Simulation summary

We ran EAM (force field) on PdFe5Pt (Cm) and found that its cell volume (Z = 2) is 167.0 Å³ and its volume per atom is 11.93 Å³. When V4AgO10 (Cm) is calculated with PBE+U, the cell volume (Z = 2) is 399.0 Å³. We ran r2SCAN meta-GGA on Rb2CdO2 (No. 139) and found that its cell volume is 243.3 Å³ and its number of formula units Z is 2. We ran r2SCAN meta-GGA on LaPt4Ga6 (P-6m2) and found that its cell volume (11 atoms) is 190.2 Å³.